First-principles data

HSE06 gives KCd2InSe4 (I-42m) (remark: doubtful: it relaxed to a cell whose proportions differ from the given one's by over 8%) a cell volume V of 507.5 Å³, a number of formula units Z of 2 and a volume per atom of 31.72 Å³.
PBEsol predicts that orthorhombic Cu1 Sb2 (Pnnm, #58) has a cell volume V of 134.8 Å³, a number of atoms in the cell of 6 and a volume per atom of 22.47 Å³.
r2SCAN predicts that cubic C3 N1 Nb1 Ti3 (Pm-3m, #221) has a cell volume V (Z = 1) of 82.32 Å³.
SevenNet-0 (machine-learned potential) predicts that chalcopyrite MgSiAs2 has a cell volume V of 386.2 Å³ and a number of formula units Z of 4.
LDA gives orthorhombic Al1 Ga1 In1 P3 (Imm2, #44) a cell volume V (12 atoms) of 257.2 Å³.
EAM (force field) predicts that B2 CuTi (Pm-3m) has a cell volume V of 29.38 Å³, a number of atoms in the cell of 2 and a volume per atom of 14.69 Å³.
r²SCAN+rVV10 predicts that monoclinic C18H12N2NiS2 (P2_1/c, #14) has a cell volume V (Z = 2) of 676.2 Å³.
r²SCAN+rVV10 gives cubic Al1 Cl6 Cs2 Li1 (Fm-3m, #225) a cell volume V (Z = 4) of 997.2 Å³ and a volume per atom of 24.93 Å³.